Calculated properties

formula & space group & theory & result \\
\hline
YbMgAu & Pnma, no. 62 & DFT-r2SCAN & states at the Fermi level 0.74 per eV per atom \\
ScHfZr4Ge4 & P4/m, no. 83 & DFT-r2SCAN & ratio of the second-greatest to the greatest of the three principal plasma energies 0.76; share of sunlight that a flat surface absorbs 49 %; transmittance of daylight through a film 10 nm thick 26 %; plasmonic quality −ε1/ε2 at 633 nm 0.00; reflectance at 633 nm 47 %; contrast of the reflectance between polarisations at 633 nm 1 points \\
Na6MnO4 & P6_3mc, no. 186 & r²SCAN+U & calculated band gap 1.13 eV \\
HfZrCSb & P-6m2 & DFT-r2SCAN & quadrupole coupling size (Zr) 9.46 MHz; highest NQR line (Zr) 2.84 MHz; field gradient Vzz (C) 0.09 ×10²¹ V/m²; field gradient's asymmetry (C) 0.00 \\
luzonite-type In0.25Ga0.75P & P-43m, no. 215 & DFT-r2SCAN & electron effective mass 0.18 electron masses \\
TlF(100)/Sb2Te3(0001) heterojunction & - & r²SCAN+rVV10 with HSE06 band edges & valence offset (film less substrate) -1.34 eV; conduction offset (film less substrate) 1.94 eV \\
Ti2V3C4 & C2/m, no. 12 & DFT-r2SCAN & superconducting gap 0.13 meV; gap spread 170 %; London penetration depth 77 nm; coherence length 330 nm; Sommerfeld coefficient with phonon enhancement 13 mJ/(K² mol of formula units); states of both spins at Fermi level 0.44 per eV per atom \\
CaBiO2At & I4mm, no. 107 & r²SCAN + spin-orbit coupling & valence spin splitting 0.00 meV; conduction spin splitting 250 meV; conduction spin splitting coefficient α 2.1 eV Å \\